Computed values

crystal & symmetry & system & method & remark & result \\
\hline
Zr$_{2}$V$_{2}$C$_{3}$ & C2/m & - & r2SCAN & - & real part ε$_{1}$ of the complex permittivity for 633 nm light 3.0; imaginary dielectric function ε$_{2}$(633 nm) 19 \\
Ti$_{3}$Ni$_{5}$P$_{4}$ & Pm & - & r2SCAN & - & bulk modulus B 200 GPa \\
SrHf$_{2}$Pt$_{2}$ & I4/mmm & - & PBEsol & - & lowest optical phonon frequency at Γ (imaginary shown as negative) 100.9 cm⁻¹; basal-plane ρ$_{e}$-ph at 300 K 17.78 μΩ cm; c-axis electron-phonon resistivity at 300 K 31.30 μΩ cm; λ$_{e}$-ph 0.219; conduction-electron mean free path at 300 K 10.44 nm \\
Bi$_{4}$MgO$_{8}$ & P1 & - & r2SCAN & - & Pugh's ratio B/G 2.34; v$_{l}$ 3.66 km/s; sound velocity v$_{T}$ (shear mode) 1.91 km/s; Debye velocity 2.14 km/s; Debye characteristic temperature 255 K; lower limit of lattice thermal conductivity 0.67 W/mK \\
AlGeTe & R-3m & - & r²SCAN+rVV10 & - & cell volume per atom 28.1 Å^3/atom \\
NaHgReO$_{4}$ & Cmcm & - & r²SCAN+rVV10 & - & mean net atomic charge of Na from Bader analysis 0.91 e; mean net atomic charge of Hg from Bader analysis 0.04 e; mean net atomic charge of Re from Bader analysis 2.92 e; mean net atomic charge of O from Bader analysis -0.97 e \\
Y3FeO6 & Cmc21 & - & r²SCAN+U and HSE06 & - & 44 component of the elastic stiffness tensor in Voigt notation 55.5 GPa; 55 component of the elastic stiffness tensor in Voigt notation 51.4 GPa; 66 component of the elastic stiffness tensor in Voigt notation 49.4 GPa \\
R-3m Sb(0001) on F-43m GaSb(111)A & - & - & r²SCAN+rVV10 & - & shortest film–substrate distance 2.75 angstrom; dipole potential step across the interface 0.02 eV \\
BaNiAuP & P4/nmm & - & r2SCAN & - & unscreened intraband plasma energy 4.49 eV; minimum Drude plasma frequency over polarization directions 1.57 eV; lowest volume plasmon energy E$_{p}$ 10.97 eV; plasmonic FOM (−Re ε/Im ε) at 633 nm 0.17; solar absorptivity of the opaque material 46 %; daylight transmittance of a 10 nm film 44 % \\
lanthanum orthoantimonate & P2$_{1}$/c & Sb$_{\mathrm{La}}$ center & r²SCAN with HSE06 band edges & further charges may be stable & ZPL energy for electron capture by the +2 charge state 2.50 eV; structural relaxation energy after a defect of charge +2 captures an electron 1.37 eV; avg. phonon energy (e⁻ capture at q = +2) 45 meV; lower limit of the Huang-Rhys parameter for electron capture at q = +2 30.2; classical CC-diagram barrier to nonradiative electron trapping by a defect of charge +2 0.23 eV; peak photon energy emitted if electron capture by the +2 charge state is radiative 1.13 eV \\
V$_{5}$Mo$_{2}$ & - & slab cut parallel to the (100) plane, approximately 9 Å thick, {332} in cubic notation, with niobium replacing the outermost vanadium & HSE06 & - & theoretical E$_{g}$ 0.00 eV \\
W$_{2}$MoTe$_{2}$Se$_{4}$ & P-6m2 & V$_{\mathrm{Se}}$ center, Wyckoff position 2h (1/3, 2/3, 0.25), at the chemical potential limit that most favours the defect & r²SCAN+rVV10 with HSE06 band edges & - & formation energy in the 0 charge state with the Fermi level at the valence band maximum 2.65 eV; formation energy in the -1 charge state with the Fermi level at the valence band maximum 3.51 eV; formation energy in the -2 charge state with the Fermi level at the valence band maximum 4.51 eV \\
Ca$_{2}$PO$_{3}$N & Pnma & conduction-band electrons & HSE06 + spin-orbit coupling & - & thermopower at 600 K for a doping level of 1e+18 cm⁻³ -512 μV/K; thermopower at 600 K for a doping level of 1e+19 cm⁻³ -316 μV/K; thermopower at 600 K for a doping level of 1e+20 cm⁻³ -140 μV/K; thermopower at 600 K for a doping level of 1e+21 cm⁻³ -67 μV/K \\
CsNaPtSb2 & Cmcm & - & r²SCAN+rVV10 & - & V$_{zz}$ at the Cs nucleus -3.53 ×10²¹ V/m²; η$_{Q}$(Cs) 0.88; magnitude of C$_{Q}$(Cs) 0.293 MHz; Cs NQR frequency ν$_{NQR}$ (highest line) 0.058 MHz; V$_{zz}$ at the Na nucleus 0.85 ×10²¹ V/m²; η$_{Q}$(Na) 0.69 \\
CuInTe$_{2}$ (110) (I-42d)/AgGaTe$_{2}$ (110) (I-42d) heterostructure & - & - & r²SCAN+rVV10 with HSE06 band edges & not checked against measurements & E$_{v}$(CuInTe$_{2}$) - E$_{v}$(AgGaTe$_{2}$) 0.12 eV; E$_{c}$(CuInTe$_{2}$) - E$_{c}$(AgGaTe$_{2}$) -0.10 eV \\
Mg14CuSn & P-6m2 & - & r2SCAN & - & ε$_{2}$ at 0.5 eV excluding the intraband (Drude) term 152; ε$_{2}$ at 0.75 eV excluding the intraband (Drude) term 111; ε$_{2}$ at 1 eV excluding the intraband (Drude) term 70; ε$_{2}$ at 1.25 eV excluding the intraband (Drude) term 54; ε$_{2}$ at 1.5 eV excluding the intraband (Drude) term 35; ε$_{2}$ at 2 eV excluding the intraband (Drude) term 14 \\